DFT results

| Crystal | Symmetry | Method | Remark | Result |
|---|---|---|---|---|
| NaVSi$_2$O$_6$ | C2/c | r2SCAN | - | magnetic moment 0.00 μB/formula unit |
| Co2B | Pnma | r2SCAN | - | magnetic moment 2.15 μB/formula unit |
| SrZn$_2$P$_2$ | P$\bar{3}$m1 | r2SCAN | - | net magnetisation per formula unit 0.00 μ_B |
| TaNi$_7$ | Fm$\bar{3}$m | PBEsol | another spin order may be lower | magnetic moment per formula unit 0.85 μB |
| Ti2PdN | P63/mmc | r2SCAN | - | total magnetic moment 0.00 μB/formula unit |
| half-Heusler LiMgSb | F$\bar{4}$3m | r2SCAN | - | total spin moment per formula unit 0.00 μB |
| Hf3AuN | Pm-3m | r2SCAN+rVV10 | - | net magnetic moment 0.00 μB per formula unit |
| tantalum trichloride (TaCl$_3$) | C2/m | vdW-DF2 | - | total magnetic moment per formula unit 0.00 μB |
| Rb$_3$CuMn$_2$Cl$_9$ | C2/m | r2SCAN+U | - | net magnetisation per formula unit 0.00 μ_B |
| ScMgB | P$\bar{3}$m1 | r2SCAN | - | net magnetic moment 0.21 μB/formula unit |
| Au$_2$AlP$_3$S$_{12}$ | P$\bar{4}$2m | rev-vdW-DF2 | - | net moment per formula unit 0.00 μB |
| Ca$_4$FePtO$_8$ | Cmmm | r2SCAN | another spin order may be lower | net moment per formula unit 4.10 μB |